crystal	space group	case	theory	remark	result
P6/mmm YSi2(10-10) on I-42d CuInTe2(001)	-	-	r2SCAN+rVV10	this method failed a lab check: work of separation	work of separation per unit area 1.24 J/m^2
CaRhAsO6	P-31c	-	r2SCAN meta-GGA	-	O quadrupolar coupling magnitude 4.91 MHz; highest zero-field quadrupole resonance frequency of the O nuclei 1.31 MHz
Tl2CaHgF6	P-1	-	r2SCAN meta-GGA	-	average Bader volume of Tl 28.5 Å3; average Bader volume of Ca 11.4 Å3; average Bader volume of Hg 17.7 Å3; average Bader volume of F 15.1 Å3
NaBH4	P42/nmc	interstitial H	r2SCAN with HSE06 band edges	-	charge-state transition level (+/−) referenced to the VBM 4.19 eV; charge-state transition level (+/−) under the CBM 3.42 eV
LaPtGe	I41md	-	r2SCAN meta-GGA	-	R at λ = 450 nm 38 %; R at λ = 550 nm 37 %; R at λ = 633 nm 50 %; R at λ = 650 nm 51 %
cubic FeSi(100)/monoclinic B4C(010) interface	-	-	r2SCAN+rVV10	-	work of separation per unit area 3.54 J/m^2; shortest distance across the interface 1.91 angstrom; interfacial dipole shift -0.10 eV
ScZr3Sn	P-1	-	r2SCAN meta-GGA	-	total DOS at the Fermi energy calculated with SOC 0.74 per eV per atom
ScCo2Si4	Pnma	-	r2SCAN meta-GGA	-	unscreened Drude plasma frequency ħω_p 3.26 eV; minimum unscreened plasma energy over polarizations 1.73 eV; lowest plasmon excitation energy 19.91 eV; solar energy absorption of an opaque layer 50 %; luminous transmittance of a 10 nm thick film 21 %; width of the hyperbolic region 0.00 eV
Ir2Al3	P-3m1	-	r2SCAN meta-GGA	-	B0 186 GPa
Sr4MgIn	P4/mmm	-	r2SCAN meta-GGA	-	average Bader volume of Sr 32.2 Å3; average Bader volume of Mg 64.1 Å3; average Bader volume of In 60.0 Å3
MgZnSe2	R3m	Mg vacancy, in the growth that favours it most	r2SCAN+rVV10 with HSE06 band edges	-	formation energy for EF in the middle of the band gap 1.55 eV
Mg3(SO4)2(OH)2	P43212	-	r2SCAN + spin-orbit coupling	-	valence-band spin splitting 0.00 meV; conduction band spin-splitting energy 0.00 meV